When D022 TaPt3 is calculated with MACE-MPA-0 (machine-learned potential), the unit cell volume is 127.1 Å³ and the number of formula units Z is 2.

When VPd2 (space group Immm) is calculated with r2SCAN+SOC, the unit cell volume is 84.67 Å³ and the number of atoms in the cell is 6.